| compound | space group | method | remark | formation energy [eV/atom] |
|---|---|---|---|---|
| Pt-Co-Ni compound Pt$_{4}$CoNi | P4/nmm | DFT (LDA) | doubtful: it includes the strain energy of another functional's geometry | -0.06 |